- La$_2$O$_2$Te(101) (I4/mmm) covered by WSi$_2$(001) (I4/mmm), coincidence cell 2: r²SCAN+rVV10 shortest distance across 2.64 Å, interface dipole 2.45 eV
- P63/mmc Nb2AlC(0001) on R-3c GaF3(0001), fit 2: r²SCAN+rVV10 shortest distance across 2.08 Å, interface dipole -2.09 eV
- P63/mmc CuS(0001) on Pm-3m SrTiO3(100): r²SCAN+rVV10 shortest distance across 2.07 Å, interface dipole -0.171 eV
- YAlO$_3$(001) (Pnma) covered by TiGa$_3$(112) (I4/mmm): r²SCAN+rVV10 shortest distance across 1.96 Å, interface dipole 0.604 eV
- HfO$_2$(111) (Fm$\bar{3}$m) covered by NbAs(101) (I4$_1$md): r²SCAN+rVV10 shortest distance across 2.07 Å, interface dipole 0.33 eV
- Cu$_2$GeS$_3$(010) (Cc) covered by Sb(0001) (R$\bar{3}$m): r²SCAN+rVV10 shortest distance across 2.68 Å, interface dipole -0.70 eV
- P-31m SrSb2O6(10-12) on P-4m2 Ga2AsP(001) [zincblende (100)]: r²SCAN+rVV10 shortest distance across 1.85 Å
- YInO$_3$(11$\bar{2}$0) (P6$_3$cm) covered by TaSe$_3$(10$\bar{1}$) (P2$_1$/m): r²SCAN+rVV10 shortest distance across 2.83 Å, interface dipole -0.06 eV
- Ag$_2$SiS$_3$(001) (P2$_1$/c) covered by V$_2$B$_3$(010) (Cmcm): r²SCAN+rVV10 shortest distance across 2.09 Å, interface dipole -0.63 eV
- R-3m Sb(0001) on P63/mmc BaNiO3(10-10): r²SCAN+rVV10 shortest distance across 3.03 Å, interface dipole 0.75 eV
- Zr$_2$N$_2$S(0001) (P6$_3$/mmc) covered by TaN(100) (Fm$\bar{3}$m): r²SCAN+rVV10 shortest distance across 2.11 Å, interface dipole -1.05 eV
- MnF$_2$(101) (P4$_2$/mnm) covered by Hf$_3$Al$_3$C$_5$(0001) (P6$_3$/mmc): r²SCAN+rVV10 shortest distance across 1.77 Å, interface dipole -0.66 eV